We ran BEEF-vdW on Y4Hf3 in I4/mmm and found that its volume of the unit cell (14 atoms) is 383.9 Å³.